Simulation summary

r²SCAN predicts that Y$_{2}$ScAu$_{6}$ intermetallic (C2/m) has a convex hull distance ΔE$_{hull}$ of 94 meV/atom, a cohesive energy per atom of 4.46 eV/atom, a N(E$_{F}$) of 0.50 per eV per atom, a γ$_{band}$ of 10.62 mJ/(mol K²), a mass per unit volume of 12.75 g cm⁻³ and a formation energy E$_{f}$ calculated with spin–orbit coupling (SOC) of -0.821 eV/atom.
r²SCAN predicts that TiNi4Ga3 (P4/mmm) has a convex hull distance ΔE$_{hull}$ of 35 meV/atom, a cohesive energy per atom of 4.42 eV/atom, a N(E$_{F}$) of 0.54 per eV per atom, a γ$_{band}$ of 10.16 mJ/(mol K²) and a mass per unit volume of 8.36 g cm⁻³.
r²SCAN predicts that Ta2WMo8 (C2/m) has a convex hull distance ΔE$_{hull}$ of 24 meV/atom, a cohesive energy per atom of 6.35 eV/atom, a N(E$_{F}$) of 0.46 per eV per atom, a γ$_{band}$ of 11.8 mJ/(mol K²), a mass per unit volume of 12.37 g cm⁻³ and a formation energy E$_{f}$ calculated with spin–orbit coupling (SOC) of -0.083 eV/atom.
r2SCAN+rVV10 gives Tl2BiSbS4 (Imma) a convex hull distance ΔE$_{hull}$ of 45 meV/atom, a cohesive energy per atom of 3.21 eV/atom, a N(E$_{F}$) of 0.008 per eV per atom, a γ$_{band}$ of 0.152 mJ/(mol K²), a mass per unit volume of 6.97 g cm⁻³ and a formation energy E$_{f}$ calculated with spin–orbit coupling (SOC) of -0.341 eV/atom.
r²SCAN gives Y$_{2}$Pt$_{4}$CuAs$_{3}$ (yttrium platinum copper arsenide) (P-4m2) a convex hull distance ΔE$_{hull}$ of 150 meV/atom, a cohesive energy per atom of 5.18 eV/atom, a N(E$_{F}$) of 0.48 per eV per atom, a γ$_{band}$ of 11.3 mJ/(mol K²), a mass per unit volume of 11.3 g cm⁻³ and a formation energy E$_{f}$ calculated with spin–orbit coupling (SOC) of -0.813 eV/atom.
r²SCAN gives Mn2Pd4InSb (R-3m) a convex hull distance ΔE$_{hull}$ of 22 meV/atom, a cohesive energy per atom of 3.99 eV/atom, a N(E$_{F}$) of 0.37 per eV per atom, a γ$_{band}$ of 7.04 mJ/(mol K²), a mass per unit volume of 9.78 g cm⁻³ and a formation energy E$_{f}$ calculated with spin–orbit coupling (SOC) of -0.505 eV/atom.
r2SCAN+rVV10 predicts that TiSnSe$_{4}$ (titanium tin selenide) (P2/m) has a convex hull distance ΔE$_{hull}$ of 69 meV/atom, a cohesive energy per atom of 4.00 eV/atom, a N(E$_{F}$) of 0.27 per eV per atom, a γ$_{band}$ of 3.84 mJ/(mol K²), a mass per unit volume of 5.41 g cm⁻³ and a formation energy E$_{f}$ calculated with spin–orbit coupling (SOC) of -0.803 eV/atom.
r²SCAN gives TaPd$_{6}$Ga intermetallic (P4/mmm) a convex hull distance ΔE$_{hull}$ of 0.0 meV/atom, a cohesive energy per atom of 4.95 eV/atom, a N(E$_{F}$) of 0.14 per eV per atom, a γ$_{band}$ of 2.56 mJ/(mol K²), a mass per unit volume of 12.36 g cm⁻³ and a formation energy E$_{f}$ calculated with spin–orbit coupling (SOC) of -0.521 eV/atom.
r²SCAN gives EuZn2 (Imma) a convex hull distance ΔE$_{hull}$ of 0.0 meV/atom, a cohesive energy per atom of 2.03 eV/atom, a N(E$_{F}$) of 0.72 per eV per atom, a γ$_{band}$ of 5.07 mJ/(mol K²) and a mass per unit volume of 7.25 g cm⁻³.
r²SCAN predicts that HoMn$_{2}$Ge$_{2}$ (holmium manganese germanide) (I4/mmm) has a convex hull distance ΔE$_{hull}$ of 0.0 meV/atom, a N(E$_{F}$) of 0.50 per eV per atom, a γ$_{band}$ of 5.90 mJ/(mol K²), a mass per unit volume of 7.81 g cm⁻³ and a total mag. moment w/o 4f contribution of 0.00 μB per formula unit.
r²SCAN gives Sr$_{3}$Mg$_{6}$In$_{5}$ intermetallic (Immm) a convex hull distance ΔE$_{hull}$ of 4 meV/atom, a cohesive energy per atom of 2.33 eV/atom, a N(E$_{F}$) of 0.50 per eV per atom, a γ$_{band}$ of 16.5 mJ/(mol K²) and a mass per unit volume of 4.26 g cm⁻³.
r²SCAN gives PdNb4S8 (P63/mmc) a convex hull distance ΔE$_{hull}$ of 0.0 meV/atom, a cohesive energy per atom of 5.28 eV/atom, a N(E$_{F}$) of 0.64 per eV per atom, a γ$_{band}$ of 19.8 mJ/(mol K²) and a mass per unit volume of 5.08 g cm⁻³.
r²SCAN predicts that CaAu$_{6}$Ga$_{3}$ intermetallic (P1) has a convex hull distance ΔE$_{hull}$ of 83 meV/atom, a cohesive energy per atom of 3.43 eV/atom, a N(E$_{F}$) of 0.30 per eV per atom, a γ$_{band}$ of 7.1 mJ/(mol K²), a mass per unit volume of 11.74 g cm⁻³ and a formation energy E$_{f}$ calculated with spin–orbit coupling (SOC) of -0.323 eV/atom.
r²SCAN gives LaTi2Ni2 (I4/mmm) a convex hull distance ΔE$_{hull}$ of 109 meV/atom, a cohesive energy per atom of 4.73 eV/atom, a N(E$_{F}$) of 0.79 per eV per atom, a γ$_{band}$ of 9.35 mJ/(mol K²) and a mass per unit volume of 6.41 g cm⁻³.
r²SCAN gives Re$_{2}$C (rhenium carbide) (P6$_{3}$/mmc) a convex hull distance ΔE$_{hull}$ of 0.0 meV/atom, a cohesive energy per atom of 7.65 eV/atom, a N(E$_{F}$) of 0.24 per eV per atom, a γ$_{band}$ of 1.68 mJ/(mol K²), a mass per unit volume of 18.48 g cm⁻³ and a formation energy E$_{f}$ calculated with spin–orbit coupling (SOC) of -0.052 eV/atom.
r²SCAN predicts that Ca$_{4}$CuAgN$_{2}$ (calcium copper silver nitride) (Amm2) has a convex hull distance ΔE$_{hull}$ of 61 meV/atom, a cohesive energy per atom of 3.71 eV/atom, a N(E$_{F}$) of 0.11 per eV per atom, a γ$_{band}$ of 2.08 mJ/(mol K²) and a mass per unit volume of 3.80 g cm⁻³.